Calculated properties

BiSb7Te12 (C2/m) by r2SCAN+rVV10 → conduction-band mass along the layers 0.13 m_e, density of states effective mass for electrons 0.37 m_e, effective density of states in the conduction band at 300 K 5.7e+18 cm^-3, splitting between the lowest and second-lowest conduction bands 0.09 eV, mh* 0.13 m_e, effective hole mass in the layer plane 0.10 m_e